DFT results

* metavariscite-type InPO4·2H2O, (001) face, outermost layer H (out of OH2), subsurface OH (out of OH2), O, O, P, InOH, O2H, O2H, InOH, P, O, O and OH2, from the bulk band edges: r2SCAN surface IP 8.14 eV
* Y2Cu2Al in Immm: r2SCAN width of the hyperbolic region 0.00 eV, average interband ε₂ between 800 and 2500 nm 41
* TiTaHfCo6Si6 in Fmm2: PET-OMat-S (machine-learned potential) formation enthalpy -0.62 eV/atom
* MgMnVF6 in P42nm: r²SCAN+U m_h (∥ ab) 48 m0
* MgV2N3 in P63/mmc: r²SCAN, from the Fermi surface average Drude plasma frequency 2.91 eV
* Sc8Co2Al intermetallic in C2/m: r2SCAN number of electrons in occupied 3d states per Sc atom 1.9, mean energy of the filled scandium 3d states measured from the Fermi level -1.36 eV, number of electrons in occupied 3d states per Co atom 7.9, mean energy of the filled cobalt 3d states measured from the Fermi level -1.93 eV, number of electrons in occupied 3p states per Al atom 3.0, mean energy of the filled aluminum 3p states measured from the Fermi level -1.76 eV
* orthorhombic perovskite VScO3, double counting: fixed, bands: r2scan, kelvin: 600: r²SCAN+DMFT at 600 K with a fixed double counting magnetic-ion contribution to the states at the poorer edge of the DMFT gap (0 if there is no gap or a wide band sets it) 82 %
* CaLa8Ru4 intermetallic in C2/m: r2SCAN shortest La–Ru bond length 2.73 Å, shortest Ca–La bond length 3.86 Å
* Ag2CdSiTe3S in Cm: r²SCAN+rVV10 energy above hull (E_hull) 63 meV per atom, cohesive energy (E_coh) 3.14 eV/atom, crystal density 5.64 g cm⁻³, DFT+SOC formation energy -0.249 eV/atom
* hexagonal Hf (0001)/tetragonal CdZnTe2 (100) [zincblende (110)]: r²SCAN+rVV10 with HSE06 band edges (remark: this method failed a lab check: a barrier's change between two metals on one substrate) electron Schottky barrier 0.311 eV, hole Schottky barrier 1.22 eV
* FeNi2SbO6 in R3, 121Sb nuclear gamma resonance (NGR) spectrum: r2SCAN δ_IS (Sb, rel. to InSb) 7.21 mm/s, quadrupole coupling eQV_zz at the Sb site -0.95 mm/s, V_zz at the Sb nucleus 2.17 ×10²¹ V/m², EFG asymmetry (Sb) 0.00
* Sc8CAs3Te4 in R-3m: r2SCAN N_3d(E_F) of Sc in states/(eV·Sc atom) 0.77, N_2p(E_F) of C in states/(eV·C atom) 0.048, N_4s(E_F) of As in states/(eV·As atom) 0.004, N_4p(E_F) of As in states/(eV·As atom) 0.063, N_5s(E_F) of Te in states/(eV·Te atom) 0.005, N_5p(E_F) of Te in states/(eV·Te atom) 0.082